First-principles data

* CuAuI₂ (#12): r²SCAN+rVV10 magnetic moment per atom 0.00 Bohr magnetons per atom